Simulation summary

Within r²SCAN, orthorhombic La3B2N4 [Immm] is found to have an entropy of lattice vibrations at 50 K of 12.6 J/(mol K), an entropy of lattice vibrations at 100 K of 48.6 J/(mol K), an entropy of lattice vibrations at 200 K of 120.6 J/(mol K), an entropy of lattice vibrations at 298 K of 179.1 J/(mol K), an entropy of lattice vibrations at 600 K of 308.7 J/(mol K) and an entropy of lattice vibrations at 1000 K of 414.9 J/(mol K). hexagonal Fe6ZrGe6 [P6/mmm] was studied in r²SCAN, where its entropy of lattice vibrations at 50 K equals 21 J/(mol K), its entropy of lattice vibrations at 100 K equals 103 J/(mol K), its entropy of lattice vibrations at 200 K equals 264 J/(mol K), its entropy of lattice vibrations at 298 K equals 380 J/(mol K), its entropy of lattice vibrations at 600 K equals 597 J/(mol K) and its entropy of lattice vibrations at 1000 K equals 760 J/(mol K). triclinic SrMgVP2O8 [P-1] was studied in r²SCAN+U, where its entropy of lattice vibrations at 50 K equals 13 J/(mol K), its entropy of lattice vibrations at 100 K equals 53 J/(mol K), its entropy of lattice vibrations at 200 K equals 142 J/(mol K), its entropy of lattice vibrations at 298 K equals 218 J/(mol K), its entropy of lattice vibrations at 600 K equals 395 J/(mol K) and its entropy of lattice vibrations at 1000 K equals 547 J/(mol K). orthorhombic Mo2CaO4 [Pmmn] was studied in r²SCAN+U, where its entropy of lattice vibrations at 50 K equals 7.0 J/(mol K), its entropy of lattice vibrations at 100 K equals 29.4 J/(mol K), its entropy of lattice vibrations at 200 K equals 84.0 J/(mol K), its entropy of lattice vibrations at 298 K equals 133.0 J/(mol K), its entropy of lattice vibrations at 600 K equals 239.4 J/(mol K) and its entropy of lattice vibrations at 1000 K equals 324.8 J/(mol K). Within r²SCAN, beta-HgB4O7 is found to have an entropy of lattice vibrations at 50 K of 13 J/(mol K), an entropy of lattice vibrations at 100 K of 36 J/(mol K), an entropy of lattice vibrations at 200 K of 86 J/(mol K), an entropy of lattice vibrations at 298 K of 137 J/(mol K), an entropy of lattice vibrations at 600 K of 276 J/(mol K) and an entropy of lattice vibrations at 1000 K of 409 J/(mol K). Within r²SCAN+U, monoclinic NiCa2TeO6 [P21/c] is found to have an entropy of lattice vibrations at 50 K of 8 J/(mol K), an entropy of lattice vibrations at 100 K of 40 J/(mol K), an entropy of lattice vibrations at 200 K of 119 J/(mol K), an entropy of lattice vibrations at 298 K of 188 J/(mol K), an entropy of lattice vibrations at 600 K of 339 J/(mol K) and an entropy of lattice vibrations at 1000 K of 460 J/(mol K). Within r²SCAN, tetragonal Cu2YLaO2Se2 [P4mm] is found to have an entropy of lattice vibrations at 50 K of 37.6 J/(mol K), an entropy of lattice vibrations at 100 K of 101.6 J/(mol K), an entropy of lattice vibrations at 200 K of 201.6 J/(mol K), an entropy of lattice vibrations at 298 K of 270.4 J/(mol K), an entropy of lattice vibrations at 600 K of 402.4 J/(mol K) and an entropy of lattice vibrations at 1000 K of 502.4 J/(mol K). Within r²SCAN, Na3CaMg3AlF14 [R-3m] is found to have an entropy of lattice vibrations at 50 K of 29 J/(mol K), an entropy of lattice vibrations at 100 K of 119 J/(mol K), an entropy of lattice vibrations at 200 K of 321 J/(mol K), an entropy of lattice vibrations at 298 K of 488 J/(mol K), an entropy of lattice vibrations at 600 K of 834 J/(mol K) and an entropy of lattice vibrations at 1000 K of 1104 J/(mol K). η-Sn4Au [Ccce] was studied in r²SCAN, where its entropy of lattice vibrations at 50 K equals 57.5 J/(mol K), its entropy of lattice vibrations at 100 K equals 124.0 J/(mol K), its entropy of lattice vibrations at 200 K equals 204.5 J/(mol K), its entropy of lattice vibrations at 298 K equals 253.5 J/(mol K), its entropy of lattice vibrations at 600 K equals 340.0 J/(mol K) and its entropy of lattice vibrations at 1000 K equals 403.5 J/(mol K). In the lab, Sn4Au (phase not stated) shows a standard entropy of 59.9 cal/(mol K) (298.15 K). Within r²SCAN, monoclinic Al2CuO4 [Cm] is found to have an entropy of lattice vibrations at 50 K of 3.5 J/(mol K), an entropy of lattice vibrations at 100 K of 16.8 J/(mol K), an entropy of lattice vibrations at 200 K of 57.4 J/(mol K), an entropy of lattice vibrations at 298 K of 99.4 J/(mol K), an entropy of lattice vibrations at 600 K of 198.8 J/(mol K) and an entropy of lattice vibrations at 1000 K of 282.8 J/(mol K). When Al2CuO4 (Fd-3m) is measured, the standard entropy is 111.3 J/(mol K) (298 K). Within r²SCAN, rhombohedral AlInZn3O6 [R3m] is found to have an entropy of lattice vibrations at 50 K of 13 J/(mol K), an entropy of lattice vibrations at 100 K of 50 J/(mol K), an entropy of lattice vibrations at 200 K of 133 J/(mol K), an entropy of lattice vibrations at 298 K of 208 J/(mol K), an entropy of lattice vibrations at 600 K of 373 J/(mol K) and an entropy of lattice vibrations at 1000 K of 506 J/(mol K). Within r²SCAN+U, monoclinic SrMn3P4O14 [P21/c] is found to have an entropy of lattice vibrations at 50 K of 24 J/(mol K), an entropy of lattice vibrations at 100 K of 99 J/(mol K), an entropy of lattice vibrations at 200 K of 255 J/(mol K), an entropy of lattice vibrations at 298 K of 387 J/(mol K), an entropy of lattice vibrations at 600 K of 684 J/(mol K) and an entropy of lattice vibrations at 1000 K of 939 J/(mol K). Within r²SCAN, KCaP3O9 [P-6c2] is found to have an entropy of lattice vibrations at 50 K of 31 J/(mol K), an entropy of lattice vibrations at 100 K of 85 J/(mol K), an entropy of lattice vibrations at 200 K of 185 J/(mol K), an entropy of lattice vibrations at 298 K of 267 J/(mol K), an entropy of lattice vibrations at 600 K of 454 J/(mol K) and an entropy of lattice vibrations at 1000 K of 615 J/(mol K). triclinic Sr2BaGe3O9 [P-1] was studied in r²SCAN, where its entropy of lattice vibrations at 50 K equals 34 J/(mol K), its entropy of lattice vibrations at 100 K equals 106 J/(mol K), its entropy of lattice vibrations at 200 K equals 240 J/(mol K), its entropy of lattice vibrations at 298 K equals 346 J/(mol K), its entropy of lattice vibrations at 600 K equals 570 J/(mol K) and its entropy of lattice vibrations at 1000 K equals 752 J/(mol K). Within r²SCAN, monoclinic PdAs2 [C2/c] is found to have an entropy of lattice vibrations at 50 K of 9.6 J/(mol K), an entropy of lattice vibrations at 100 K of 31.5 J/(mol K), an entropy of lattice vibrations at 200 K of 69.9 J/(mol K), an entropy of lattice vibrations at 298 K of 96.6 J/(mol K), an entropy of lattice vibrations at 600 K of 147.0 J/(mol K) and an entropy of lattice vibrations at 1000 K of 184.8 J/(mol K). Within r²SCAN, AgCu4(AsO4)3 [C2/c] is found to have an entropy of lattice vibrations at 50 K of 42 J/(mol K), an entropy of lattice vibrations at 100 K of 130 J/(mol K), an entropy of lattice vibrations at 200 K of 298 J/(mol K), an entropy of lattice vibrations at 298 K of 434 J/(mol K), an entropy of lattice vibrations at 600 K of 730 J/(mol K) and an entropy of lattice vibrations at 1000 K of 970 J/(mol K).